Simulation summary

Cs2GeF6 [Fm-3m, No. 225]; hybrid DFT (HSE06); total magnetic moment 0.00 μB per formula unit